First-principles data

CdI2-type Br2Fe, nanosheet, 2L | rVV10 | average nearest-neighbour interatomic distance 2.639 Å | thickness between the outermost atoms 9.234 Å | average spacing between adjacent layers 6.204 Å
ZrWC (P3m1), on the lattice of TiWC | PBEsol | average nearest-neighbour interatomic distance 2.103 Å | average nearest-neighbor distance at the 3-coordinate Zr site 2.177 Å
O4PY (No. 141), at the lattice parameters of YVO4 | PBEsol | average nearest-neighbour interatomic distance 1.710 Å | average nearest-neighbor distance at the 4-coordinate P site 1.570 Å
zinc-blende GaP (F-43m), -2.25% biaxial strain in the (001) plane, other dimensions held | PBEsol | average nearest-neighbour interatomic distance 2.318 Å | shortest Ga nearest-neighbour distance 2.318 Å | distance from Ga to its farthest first-shell neighbor 2.318 Å
MoTi, (001)-oriented film, roughly 10 Å in thickness, a {211} face of the cubic parent, outermost titanium substituted with aluminum | PBE | average nearest-neighbour interatomic distance 2.657 Å | thickness between the outermost atoms 8.695 Å | minimum distance d_min from a substitution site to any atom in the rest of the slab 2.609 Å
ordered Sc0.5In0.5N (No. 115), +1% (001) biaxial strain, out-of-plane dimension fixed | PBEsol | average nearest-neighbour interatomic distance 2.121 Å | shortest N nearest-neighbour distance 2.102 Å | distance from N to its farthest first-shell neighbor 2.177 Å
C4PdPtRb4 (11-20) (No. 164), 8.0 Å thick film | PBEsol | average nearest-neighbour interatomic distance 2.077 Å | separation of the film's two opposite outermost atomic planes 5.274 Å | shortest interatomic contact 1.272 Å
Sn (P63/mmc) | PBEsol | average nearest-neighbour interatomic distance 2.824 Å | unit-cell edge length a 4.618 Å | c-axis lattice parameter 15.09 Å | average nearest-neighbor distance at the 4-coordinate Sn site 2.829 Å
CdO6P2 (No. 162), at the lattice parameters of CdAs2O6 | PBEsol | average nearest-neighbour interatomic distance 1.857 Å | average nearest-neighbor distance at the 6-coordinate P site 1.788 Å
BaGe (Cmcm), on the lattice of BaSi | PBEsol | average nearest-neighbour interatomic distance 2.947 Å | average nearest-neighbor distance at the 2-coordinate Ge site 2.557 Å
ordered Ge0.5Si0.5S2 (No. 82), +2% (001) biaxial strain, out-of-plane dimension fixed | PBEsol | average nearest-neighbour interatomic distance 2.156 Å | shortest Si nearest-neighbour distance 2.139 Å | distance from Si to its farthest first-shell neighbor 2.139 Å
chalcopyrite As2GeZn, uniaxial [001] strain of -3%, laterally clamped | PBE | average nearest-neighbour interatomic distance 2.457 Å | shortest As nearest-neighbour distance 2.456 Å | distance from As to its farthest first-shell neighbor 2.459 Å
InAlN2 (R3m), on the lattice of GaAlN2 | PBEsol | average nearest-neighbour interatomic distance 1.852 Å | average nearest-neighbor distance at the 4-coordinate In site 2.010 Å
ceria (CeO2) (Fm-3m), +2% biaxial strain in the (001) plane, other dimensions held | r2SCAN | average nearest-neighbour interatomic distance 2.385 Å | shortest O nearest-neighbour distance 2.385 Å | distance from O to its farthest first-shell neighbor 2.385 Å
MoSiV (No. 216), at the lattice parameters of VCoSi | PBEsol | average nearest-neighbour interatomic distance 2.327 Å | average nearest-neighbor distance at the 8-coordinate Mo site 2.327 Å
KO2Sb (001) (No. 15), 4.6 Å thick film | PBEsol | average nearest-neighbour interatomic distance 2.112 Å | separation of the film's two opposite outermost atomic planes 2.693 Å | shortest interatomic contact 1.894 Å
half-Heusler AsLiZn, -3% (001) biaxial strain, out-of-plane dimension fixed | PBEsol | average nearest-neighbour interatomic distance 2.496 Å | shortest As nearest-neighbour distance 2.496 Å | distance from As to its farthest first-shell neighbor 2.496 Å
ScAg2 (I4/mmm), on the lattice of ScCu2 | PBEsol | average nearest-neighbour interatomic distance 2.680 Å | average nearest-neighbor distance at the 10-coordinate Ag site 2.695 Å
K4CdSb2 (R-3m), on the lattice of K4CdAs2 | r2SCAN | average nearest-neighbour interatomic distance 3.057 Å | average distance from the Sb site to the atoms in its nearest-neighbour shell 2.595 Å
MgSe3Zn2 (No. 119), at the lattice parameters of MgZn2S3 | PBEsol | average nearest-neighbour interatomic distance 2.349 Å | average nearest-neighbor distance at the 4-coordinate Se site 2.363 Å
Mo3N4Ru (No. 187), at the lattice parameters of TaMo3N4 | r2SCAN | average nearest-neighbour interatomic distance 2.116 Å | average nearest-neighbor distance at the 6-coordinate Ru site 2.284 Å
body-centered cubic Na, [110], [001] shear strain component = +6.75% | PBEsol (remark: doubtful) | average nearest-neighbour interatomic distance 3.499 Å | shortest Na nearest-neighbour distance 3.499 Å | distance from Na to its farthest first-shell neighbor 3.728 Å
CdGeN2 (11-20) (No. 160), 10.0 Å thick film | PBE | average nearest-neighbour interatomic distance 1.926 Å | separation of the film's two opposite outermost atomic planes 9.328 Å | shortest interatomic contact 1.763 Å
C2Si (P3m1), (11-20) surface, 7.4 Å film | PBE | average nearest-neighbour interatomic distance 1.671 Å | separation of the film's two opposite outermost atomic planes 6.275 Å | shortest interatomic contact 1.418 Å